Formula & Symmetry & Case & Method & Frequency below which heat is carried in 100 nm grains (50%) [cm-1] & Frequency below which heat is carried in 100 nm grains (90%) [cm-1] \\
\hline
Sn₄SeS₅ & C2/m & at 300 kelvin & r2SCAN+rVV10 & 45 & 118 \\
scheelite lanthanum niobate & - & at 600 kelvin & r2SCAN meta-GGA & 70 & 368 \\
V₂O₁₁Se₂ & C2/c & at 300 kelvin & r2SCAN meta-GGA & 57 & 228 \\
TiBaTeO₆ & P312 & at 300 kelvin & r2SCAN meta-GGA & 68 & 220 \\